In₃S in R-3m, rhombohedral by DFT (PBEsol) (remark: doubtful) => Drude plasma energy (in the basal plane) 5.988 eV